Computed values

When RbAsS2 in C2/c, monoclinic is calculated with DFT-r2SCAN, the clamped-ion dielectric permittivity ε(∞) is 4.82.